Calculated properties

TlOCl [Pmmn, no. 59]; derived from a calculation of effective masses (r2SCAN on HSE06+D3's structure, without spin-orbit coupling); mean electron mass within the layers in r2SCAN: 0.25 mₑ